First-principles data

Calculations on GeO2 [C2/m, monoclinic] with DFT (r2SCAN) yield a Ge–neighbour distance averaged over the 6 closest atoms of 1.894 Å.